Calculated properties

rhombohedral YZrN2 [R-3m, no. 166], Nb-for-Zr substitution, 1 of 7 replaced / HISS / N(E) within ~0.4 eV of E_F 0.164 states/eV per atom
tetragonal Ca4MgAg5 [P4/mmm, no. 123], Sc-for-Ca substitution (8-fold site), 1 of 16 replaced / vdW-DF2 / N(E) within ~0.4 eV of E_F 0.609 states/eV per atom
Ti3MoSi4 [Pm], neutral Ti vacancy (site 1 of 3), 32-atom cell / OFR2 / N(E) within ~0.4 eV of E_F 0.538 states/eV per atom
Ta5VCo10 [Immm], +3% biaxial strain in the (001) plane / r2SCAN (remark: doubtful: it relaxed to a cell whose proportions differ from the given one's by over 8%) / N(E) within ~0.4 eV of E_F 0.567 states/eV per atom / spin polarization around the Fermi energy 37.03 % / maximum site-projected spin moment 1.729 μ_B / E(ε) − E(0) 24.41 meV atom⁻¹ / mean in-plane stress (negative in compression) 9.433 GPa
GeSnC [I41md] / PBEsol / N(E) within ~0.4 eV of E_F 0.342 states/eV per atom
tetragonal Y8Ru2CoNi [P422, no. 89] / r2SCAN / N(E) within ~0.4 eV of E_F 1.004 states/eV per atom / highest zone-center phonon frequency of the computed cell 185.1 cm-1 / E_mix (ref. Y4RuCo and Y4RuNi, both I422) -1.383 meV atom⁻¹
orthorhombic La2AgSi3 [Fmmm, no. 69], neutral vacancy on the La sublattice (next to 2 Ag and 10 Si), 24-atom simulation cell / r2SCAN / N(E) within ~0.4 eV of E_F 0.425 states/eV per atom
Ba2SrCa7Mg2 [I4mm] / PBEsol / N(E) within ~0.4 eV of E_F 1.267 states/eV per atom